Simulation summary

Within WC, BaRaTe₆ (P4̄) is found to have a me* of 0.19 m0.

C₁₀H₁₀N₄O (P1̄) was studied in r²SCAN+rVV10, where its me* equals 25.00 m0.